GW (G0W0 from r²SCAN) run on yttrium chromium vanadium oxide (Y2CrVO8) (F222) finished: magnitude of the conduction-band-edge exchange splitting = 0.52 eV, quasiparticle weight at the valence band maximum = 0.69, CBM quasiparticle weight Z = 0.69